Computed values

Formula & Symmetry & Functional & Result \\
\hline
CaMg₉Pd₃ & #12 & r²SCAN & Ca 3d projected DOS at the Fermi level (states/eV per Ca atom) 0.70; Pd 4d projected DOS at the Fermi level (states/eV per Pd atom) 0.12 \\
La₆Ge₂PTe₃ & #12 & r2SCAN+rVV10 & Te 5p projected DOS at the Fermi level (states/eV per Te atom) 0.047 \\
Nb₆GaGe & #200 & r²SCAN & Nb 4d projected DOS at the Fermi level (states/eV per Nb atom) 1.63; Ga 4s projected DOS at the Fermi level (states/eV per Ga atom) 0.041; Ga 4p projected DOS at the Fermi level (states/eV per Ga atom) 0.53; Ge 4s projected DOS at the Fermi level (states/eV per Ge atom) 0.051; Ge 4p projected DOS at the Fermi level (states/eV per Ge atom) 0.37 \\
CaIrZnSn & C2/m & r²SCAN & Ca 3d projected DOS at the Fermi level (states/eV per Ca atom) 0.34; Ir 5d projected DOS at the Fermi level (states/eV per Ir atom) 0.48; Zn 3d projected DOS at the Fermi level (states/eV per Zn atom) 0.015; Sn 5s projected DOS at the Fermi level (states/eV per Sn atom) 0.056; Sn 5p projected DOS at the Fermi level (states/eV per Sn atom) 0.51 \\